Within r²SCAN+U+rVV10, WCs₂I₂Cl₄ (#139) is found to have an average Cs Bader charge of 0.86 e, an average W Bader charge of 1.92 e, an average I Bader charge of -0.51 e and an average Cl Bader charge of -0.66 e. C₂H₁₄F₂Fe₂N₂O₁₀S₂ (#2) was studied in r²SCAN+U+rVV10, where its cell volume per atom equals 8.8 Å³/atom. CoRh2Pt6 (C2/m) was studied in r2SCAN meta-GGA, where its net magnetization equals 0.00 μB/atom. Y4Pt (I-42d) was studied in r2SCAN meta-GGA, where its cell volume per atom equals 30.6 Å³/atom. Ba2Au2In3 (C2/m) was studied in r2SCAN meta-GGA, where its enthalpy of formation equals -0.60 eV/atom. Within HSE06 hybrid DFT, Al₄In₃As₇ (#160) (remark: without LO-TO splitting) is found to have a top zone-centre optical mode of 383 cm-1. Within r²SCAN+rVV10, SbP5 (Cm) (at 300 K) is found to have an a-axis lattice thermal conductivity of a single 100 nm grain of 1.6 W/m-K, a lattice thermal conductivity along the b axis within a single 100 nm grain of 13 W/m-K and a phonon thermal conductivity in the c direction inside one 100 nm grain of 0.81 W/m-K. CoMg₃Br₈ (#166) was studied in r²SCAN+U+rVV10, where its DOS effective mass m_d* of the conduction band equals 17 mₑ, its effective density of states for electrons at T = 300 K equals 1.7e+21 cm⁻³, its energy separation to the next conduction band of the same spin equals 0.40 eV, its valence-band hole effective mass equals 1.9 mₑ, its density-of-states mass m_d* for holes equals 2.7 mₑ and its N_v at 300 K equals 1.1e+20 cm⁻³. Within r2SCAN meta-GGA, Ir₃WTi₄ (#139) is found to have a real part of the relative permittivity at 633 nm of 18 and an imaginary part of the dielectric function at 633 nm of 46. Within r2SCAN meta-GGA, Ga₅Pt₂Sc₄ (#10) is found to have a R(450 nm) of 50 %, a R(550 nm) of 53 %, a R(633 nm) of 61 % and a R(650 nm) of 63 %. Within r²SCAN shifted to the HSE06 gap, Li3Mn2USe6 (C2/m) is found to have a calculated offset of the absorption onset above the band gap of 0.19 eV, a direct optical absorption onset E_onset at 10 μm⁻¹ of 1.61 eV, an α_direct at λ = 589 nm of 21 per μm and a photovoltaic efficiency limit of a 0.5 μm film from direct optical transitions of 28.5 %. Within r2SCAN meta-GGA, Gd4Si3S12 (R3c) (at 300 K) is found to have an a-axis lattice thermal conductivity of a single 100 nm grain of 0.42 W/m-K, a lattice thermal conductivity along the b axis within a single 100 nm grain of 0.42 W/m-K and a phonon thermal conductivity in the c direction inside one 100 nm grain of 0.79 W/m-K.